Compound	Space group	Case	Functional	Result
BGaO4Pb	Pnma, orthorhombic	(100) face, O (out of 3 O) termination above B, 2 O (out of 3 O) and O	r2SCAN meta-GGA	filled surface states above valence top 0.68 eV; tensile surface stress averaged over directions -0.8 N/m
Heusler DyPd2Sn	-	119Sn Mössbauer spectrum	r2SCAN meta-GGA	isomer shift against CaSnO3 or SnO2 (Sn) 1.56 mm/s; quadrupole splitting (Sn) 0.00 mm/s